Calculated properties

When GeH on PtSTe is calculated with r²SCAN+rVV10 with HSE06 band edges (remark: this method failed a lab check: barrier for holes), the hole barrier from the lower sheet into the upper is 0.166 eV.